Task: estimate the r2SCAN+rVV10 result for C13H13NO [P-1].
Answer: principal component of the electric field gradient at the oxygen site 14.9 ×10²¹ V/m², EFG asymmetry (O) 0.87, O NQCC (absolute value) 9.20 MHz, highest nuclear quadrupole resonance frequency of oxygen 2.48 MHz, principal component of the electric field gradient at the nitrogen site -8.48 ×10²¹ V/m² and EFG asymmetry (N) 0.27

Q: What does r2SCAN+U give for CaNiO4Rh [C2/c]?
A: The Pugh's ratio B/G is 2.67, the longitudinal speed of sound is 5.84 km/s, the sound velocity v_T (shear mode) is 2.92 km/s, the Debye sound velocity v_D is 3.27 km/s, the Debye temperature is 432 K and the minimum lattice contribution to the thermal conductivity is 1.3 W m⁻¹ K⁻¹.

Q: What does r2SCAN give for Ba2Zn3GaAl4 [P-4m2]?
A: The incompressibility is 54 GPa.

Q: What does HSE06 give for SnB2O3H2 [P31m]?
A: The electron effective mass m* is 1.23 m_0.

Q: What does r2SCAN give for Au4CaGaZn2 [R-3m]?
A: The spectral reflectance R(λ) at 450 nm is 76 %, the spectral reflectance R(λ) at 550 nm is 66 %, the spectral reflectance R(λ) at 633 nm is 69 % and the spectral reflectance R(λ) at 650 nm is 69 %.

Task: estimate the r2SCAN result for Cu6MgZn5 [Cmmm].
Answer: luminous transmittance T_lum for a 10 nm thin film 64 %, hyperbolic bandwidth 0.00 eV and interband ε_2 averaged over 800–2500 nm 22

Task: estimate the r2SCAN result for GaLa4Ni3 [Pmm2].
Answer: unscreened Drude plasma frequency ħω_p 2.82 eV, smallest eigenvalue of the unscreened plasma frequency tensor 2.06 eV, lowest plasmon energy 11.76 eV, plasmonic quality factor −ε_1/ε_2 at 633 nm 0.12, solar absorptance α_s (opaque) 40 % and luminous transmittance T_lum for a 10 nm thin film 23 %

Q: What does r2SCAN give for the (120) surface of AgZn2AlO4 [Pmn21]?
A: The surface energy σ is 0.92 J/m^2.